Formula, Space group, System, Functional, Average carbon 1s XPS binding energy (initial-state estimate) [eV], Range of initial-state C 1s binding energies across sites [eV]
2H-SiC, P63mc, element: C, "r2SCAN, initial state alone", 281.80, 0.00